First-principles data

r2SCAN+U+rVV10 gives CsW3Cl9 (space group P-3) (at 300 K) a phonon frequency below which 50% of the heat is carried for a grain size of 100 nm of 22 cm-1 and a phonon frequency below which 90% of the heat is carried for a grain size of 100 nm of 62 cm-1.
r2SCAN+rVV10 predicts that Li₂BeSiTe₄ (space group I4̄) (at T = 300 K) has a phonon frequency below which 50% of the heat is carried for a grain size of 100 nm of 45 cm-1 and a phonon frequency below which 90% of the heat is carried for a grain size of 100 nm of 93 cm-1.
r2SCAN+U predicts that Mg₂NiNb₂O₈ (space group C2/c) (at T = 600 K) has a phonon frequency below which 50% of the heat is carried for a grain size of 100 nm of 85 cm-1 and a phonon frequency below which 90% of the heat is carried for a grain size of 100 nm of 371 cm-1.
r²SCAN gives LiBaPO4 (space group P31c) (at 300 K) a phonon frequency below which 50% of the heat is carried for a grain size of 100 nm of 66 cm-1 and a phonon frequency below which 90% of the heat is carried for a grain size of 100 nm of 243 cm-1.
r²SCAN gives La₆MoO₁₂ (space group R3̄) (at T = 600 K) a phonon frequency below which 50% of the heat is carried for a grain size of 100 nm of 56 cm-1 and a phonon frequency below which 90% of the heat is carried for a grain size of 100 nm of 158 cm-1.
r2SCAN+U gives Fe3(BO3)2 (space group Pnnm) (at 300 K) a phonon frequency below which 50% of the heat is carried for a grain size of 100 nm of 89 cm-1 and a phonon frequency below which 90% of the heat is carried for a grain size of 100 nm of 247 cm-1.
r2SCAN+U gives Ba₂Co(SeO₃)₂Cl₂ (space group Pnnm) (at T = 300 K) a phonon frequency below which 50% of the heat is carried for a grain size of 100 nm of 51 cm-1 and a phonon frequency below which 90% of the heat is carried for a grain size of 100 nm of 231 cm-1.
r2SCAN+U predicts that 9R-barium manganese trioxide (space group R3̄m) (at T = 600 K) has a phonon frequency below which 50% of the heat is carried for a grain size of 100 nm of 84 cm-1 and a phonon frequency below which 90% of the heat is carried for a grain size of 100 nm of 393 cm-1.
r2SCAN+rVV10 gives Ba₄TeS₃ (space group Cmmm) (at T = 600 K) a phonon frequency below which 50% of the heat is carried for a grain size of 100 nm of 42 cm-1 and a phonon frequency below which 90% of the heat is carried for a grain size of 100 nm of 96 cm-1.
r²SCAN predicts that CaSnV₂O₈ (space group C2/m) (at T = 300 K) has a phonon frequency below which 50% of the heat is carried for a grain size of 100 nm of 77 cm-1 and a phonon frequency below which 90% of the heat is carried for a grain size of 100 nm of 272 cm-1.
r²SCAN gives Al(TeO₃)F (space group P2₁/c) (at T = 600 K) a phonon frequency below which 50% of the heat is carried for a grain size of 100 nm of 81 cm-1 and a phonon frequency below which 90% of the heat is carried for a grain size of 100 nm of 308 cm-1.
r²SCAN gives SrTiN₂ (space group P4/nmm) (at T = 300 K) a phonon frequency below which 50% of the heat is carried for a grain size of 100 nm of 112 cm-1 and a phonon frequency below which 90% of the heat is carried for a grain size of 100 nm of 479 cm-1.